Simulation summary

crystal	space group	functional	remark	result
ZrTiCr2Fe2	Cm	r²SCAN	-	maximum ρλ over the transport axes 410 ×10⁻¹⁶ Ω m²
MgO16Ti8	P1	r2SCAN+U	-	elastic stiffness constant C11 279 GPa; elastic stiffness constant C12 103 GPa; elastic stiffness constant C13 126 GPa; elastic stiffness constant C22 264 GPa; elastic stiffness constant C23 126 GPa; elastic stiffness constant C33 253 GPa
F3FeO	P-1	r2SCAN with spin–orbit coupling	-	magnetocrystalline anisotropy energy per unit volume 0.12 MJ/m³; magnetic anisotropy ΔE 0.054 meV per magnetic atom
IrLu6O12	R-3	r²SCAN	-	magnetization M 0.00 μB/atom
Mo2O9SbSm	C2/c	r²SCAN	-	distance between the nearest molybdenum and oxygen atoms 1.74 Å; distance between the nearest antimony and oxygen atoms 1.99 Å; distance between the nearest samarium and oxygen atoms 2.36 Å
Zn0.75Cd0.25O/Mg0.3125Cd0.1875Zn0.5O heterostructure on In0.3125Ga0.6875N(0001)	-	HSE06 with spin–orbit coupling	this method failed a lab check: barrier for holes	valence band step from Mg0.3125Cd0.1875Zn0.5O to Zn0.75Cd0.25O 0.297 eV
Mg2Pd5Si2Sn	P4/mbm	r²SCAN	-	L* value 81; a* 1; b* coordinate in CIELAB colour space 10; CIELAB chroma C* 10
CuGaSeTe	Cc	r2SCAN+rVV10 shifted to the HSE06 gap	-	static refractive index n(0) 3.05; optical dielectric constant 9.30; n at 589 nm 3.63; zero-frequency electronic birefringence Δn(0) 0.049; optical anisotropy Δn (589 nm) 0.172; energy at which direct absorption first reaches 1 per micrometre 1.47 eV
AsI4Li	C2/c	r2SCAN+rVV10	-	hull distance 26 meV per atom; crystal binding energy relative to isolated atoms 2.31 eV atom⁻¹; mass per unit volume 4.78 g/cc; formation enthalpy with spin-orbit coupling -0.551 eV atom⁻¹
BaIn2Ni	Cmcm	r²SCAN	-	reflectance at 450 nm 47 %; reflectance at 550 nm 44 %; reflectance at 633 nm 46 %; reflectance at 650 nm 48 %
hexagonal Pd2Ge	P-62m	PET-MAD (a learned potential that was trained on r2SCAN), at its own relaxed structure and not DFT's	-	E_f -0.52 eV atom⁻¹
TaNb14Rh	Cmmm	r²SCAN	-	maximum ρλ over the transport axes 9.45 ×10⁻¹⁶ Ω m²
MgNiO4Si olivine	-	r2SCAN+U	-	maximum phonon wavenumber 1057 cm^-1; frequency of the uppermost LO branch as q → 0 1057 cm^-1; average phonon wavenumber 453 cm^-1; first-moment Debye temperature 869 K; width of the widest forbidden frequency range between phonon bands 185 cm^-1; ZPVE 84.2 meV per atom
Ba3Ni4In4	I-43m	r²SCAN	-	dip position in the reflection spectrum 410 nm; reflectance at the local minimum of the reflection spectrum 41 %
Sr4SnSe5	I4	r2SCAN+rVV10	-	F_vib(50 K) 20 meV per atom; F_vib(100 K) 14 meV per atom; F_vib(200 K) -12 meV per atom; F_vib(298 K) -50 meV per atom; F_vib(600 K) -211 meV per atom; F_vib(1000 K) -485 meV per atom
GeRh4Sb3	Pm	r²SCAN	-	elastic stiffness constant C11 235 GPa; elastic stiffness constant C12 148 GPa; elastic stiffness constant C13 111 GPa; elastic stiffness constant C22 215 GPa; elastic stiffness constant C23 109 GPa; elastic stiffness constant C33 200 GPa